We ran PET-OMAD-S (machine-learned potential) on half-Heusler LuNiSb (F-43m) and found that its unit cell volume is 238.6 Å³ and its number of atoms in the cell is 12.